Simulation summary

Within r²SCAN+rVV10, orthorhombic Ba3Bi2F (#63) is found to have a real permittivity ε′ at 633 nm of 9.7 and an imaginary relative permittivity (2nk) at 633 nm of 4.4.